DFT results

When orthorhombic IrCoNiSi₆ (Imm2) is calculated with r2SCAN, the unit cell volume (Z = 2) is 242.9 Å³ and the volume per atom is 13.50 Å³. When Ir4Ni5Pt (Amm2) is calculated with PBEsol, the unit cell volume is 248.3 Å³, the number of atoms in the cell is 20 and the volume per atom is 12.42 Å³. We ran HSE06 on tetragonal CdZn₃Si₄As₈ (P-4) and found that its unit cell volume is 356.0 Å³ and its number of formula units Z is 1. We ran PBE on RbAu (Cmcm) and found that its unit cell volume is 302.9 Å³ and its number of atoms in the cell is 8. We ran r²SCAN+rVV10 on monoclinic Mg₂ZnS₃ (Cc) and found that its unit cell volume (Z = 4) is 512.9 Å³. We ran LDA on hexagonal Ba₃Ta₂O₃S₄ (P6₃) and found that its unit cell volume is 523.4 Å³ and its number of atoms in the cell is 24. When Ca2YAg (P4mm) is calculated with r2SCAN, the unit cell volume is 129.5 Å³ and the number of atoms in the cell is 4. When orthorhombic Mn₄CrS₅ (Cmc2₁) is calculated with r²SCAN+rVV10, the unit cell volume is 832.0 Å³ and the number of formula units Z is 4. We ran r2SCAN on cubic strontium dinitrate (Sr(NO₃)₂) (Pa-3) and found that its unit cell volume is 468.7 Å³ and its number of atoms in the cell is 36. We ran PBE on GaCl (Cmcm) and found that its unit cell volume is 209.4 Å³ and its number of atoms in the cell is 8. We ran r²SCAN+D3 on ZrAu2 (I4/mmm) and found that its unit cell volume (Z = 2) is 110.8 Å³ and its volume per atom is 18.46 Å³. We ran PBEsol on rhombohedral Mg₃HgIr₂Cu₆ (R3m) and found that its unit cell volume (hexagonal axes) is 520.6 Å³ and its number of formula units Z is 3. We ran r2SCAN on orthorhombic Pd₃Pb₂Te (Cmcm) and found that its unit cell volume (24 atoms) is 526.6 Å³. When Fe5Ga (Cmmm) is calculated with N12, the unit cell volume (Z = 2) is 135.7 Å³. When monoclinic ordered MgScMo₀.₅W₀.₅O₄ (C2/m) is calculated with r2SCAN (remark: not the ground state), the unit cell volume (28 atoms) is 326.2 Å³. We ran r2SCAN on monoclinic SrCaLaSbO₆ (Pc) and found that its unit cell volume is 282.0 Å³ and its number of atoms in the cell is 20. When orthorhombic Ba₂LaNbO₆ (Pmm2) is calculated with PBEsol, the unit cell volume (10 atoms) is 176.4 Å³ and the volume per atom is 17.64 Å³. We ran r2SCAN on orthorhombic strontium zirconium selenide (SrZrSe₃) (Pnma) and found that its unit cell volume (20 atoms) is 525.4 Å³. When MgAg7Zn4 (P-1) is calculated with r2SCAN, the unit cell volume (12 atoms) is 195.1 Å³. When tetragonal LaNb₂Al₄ (I4/mmm) is calculated with PET-MAD-S 1.6 (machine-learned potential), the unit cell volume is 269.7 Å³ and the number of atoms in the cell is 14. We ran rev-vdW-DF2 on AlGaPbBr6 (R3) and found that its unit cell volume (hexagonal axes, 27 atoms) is 901.7 Å³. We ran r2SCAN on Mn2GeSi (P21) and found that its unit cell volume is 101.0 Å³ and its number of atoms in the cell is 8. We ran MACE-MPA-0 (machine-learned potential) on rhombohedral TiIn₃O₆ (R3) and found that its unit cell volume (hexagonal axes, Z = 3) is 379.1 Å³ and its volume per atom is 12.64 Å³. When orthorhombic titanium(II) chloride (TiCl₂) (Cmcm) is calculated with r²SCAN+U+rVV10, the unit cell volume (Z = 8) is 521.0 Å³.